DFT results

Q: What does GGA-PBEsol give for a (110)-oriented cubic RuPdP surface (F-43m, No. 216) (9.8 Å film)?
A: The surface energy is 1.83 J/m².

Task: estimate the r2SCAN+rVV10 result for monoclinic K6H2Cl3F (C2/m, No. 12).
Answer: electrons per atom (filled shells, K 3p) 6.0, band centre from the valence band top (filled shells, K 3p) -12.60 eV, electrons per atom (filled shells, H 1s) 1.6, band centre from the valence band top (filled shells, H 1s) -0.16 eV, electrons per atom (filled shells, Cl 3p) 5.8 and band centre from the valence band top (filled shells, Cl 3p) -2.21 eV